Computed values

Q: What does r2SCAN give for Al3CuV12 (Pmmm, #47)?
A: The energy above the ground-state hull is 84 meV/atom, the cohesive energy is 4.55 eV atom⁻¹, the density of states at the Fermi level is 1.14 per eV per atom, the unrenormalized Sommerfeld coefficient γ0 is 42.9 mJ/(mol K²) and the mass density is 5.75 g/cm³.

Task: estimate the r²SCAN+U result for Na3CoCO7P (P21, #4).
Answer: CV,m at 50 K 42 J/(mol K), CV,m at 100 K 114 J/(mol K), CV,m at 200 K 188 J/(mol K), CV,m at 298 K 226 J/(mol K), CV,m at 600 K 283 J/(mol K) and CV,m at 1000 K 307 J/(mol K)

Task: estimate the PET-OMat, harmonic, on a structure that the potential relaxed and DFT didn't result for PbPdNd2 (P21/c, #14).
Answer: MLIP ratio of the top to the bottom of the first phonon gap (1 if gapless) 1, EZP (ML potential) 15.0 meV/atom and harmonic lattice entropy at 298 K from ML force field phonons 202.4 J/(mol K)

Q: What does PBEsol+DMFT give for In2CuGeO5 (P3m1) (on the lattice of Sc2CuGeO5)?
A: The Sommerfeld constant is 6.147 mJ/(mol K²).